According to DFT (r2SCAN), Sr<sub>2</sub>InSn<sub>2</sub> (C2/m, no. 12) has a formation enthalpy of -0.66 eV/atom.